Computed values

| Compound | Symmetry | Method | Remark | Result |
|---|---|---|---|---|
| Sr₂NiCu | R3m | MACE-MPA-0 (machine-learned potential) | - | unit cell volume (hexagonal axes) 367.3 Å³; number of atoms in the cell 12 |
| Sr₃Pt₄Al₄ | I-43m | r²SCAN | - | unit cell volume (Z = 2) 484.4 Å³ |
| HfAu₂Zn | Fm-3m | rVV10 | - | unit cell volume 293.8 Å³; number of atoms in the cell 16; volume per atom 18.36 Å³ |
| 2H-niobium disulfide | - | GFN1-xTB (tight binding) | - | unit cell volume 97.72 Å³; number of atoms in the cell 6; volume per atom 16.29 Å³ |
| MgCr2O4 | I41/amd | PET-OMat-S (machine-learned potential) | doubtful | unit cell volume 305.6 Å³; number of atoms in the cell 28 |
| MgSc₂O₄ | Fd-3m | PBEsol | - | unit cell volume (56 atoms) 665.4 Å³ |
| CaSi₂ (calcium disilicide) | I4₁/amd | PBEsol | - | unit cell volume 240.2 Å³; number of formula units Z 4 |
| Sc2InAl3Mg3O12 | Cm | PET-OMat-S (machine-learned potential) | - | unit cell volume 471.7 Å³; number of formula units Z 2 |
| ordered Mg₀.₅Hg₀.₅Se | Pmn2₁ | r²SCAN | - | unit cell volume 222.0 Å³; number of atoms in the cell 8 |
| TaSiCSn | Pmm2 | PBEsol | - | unit cell volume 66.09 Å³; number of atoms in the cell 4 |
| La₂AgHg | Fm-3m | r2SCAN+rVV10 | - | unit cell volume (16 atoms) 453.1 Å³ |
| IrB (iridium monoboride) | Cmcm | HSE06 | - | unit cell volume 81.47 Å³; number of formula units Z 4 |
| In₂PaF₇ | C2/c | r²SCAN | - | unit cell volume 673.6 Å³; number of formula units Z 4; volume per atom 16.84 Å³ |
| Pb₄AsSe₃ | Pm-3m | r2SCAN+rVV10 | - | unit cell volume 225.4 Å³; number of formula units Z 1 |
| Pb₂ZrHfO₆ | P4mm | PBE | - | unit cell volume 147.3 Å³; number of formula units Z 1 |
| BiSe₂ (bismuth diselenide) | C2/m | GFN1-xTB (tight binding) | - | unit cell volume 565.6 Å³; number of atoms in the cell 24 |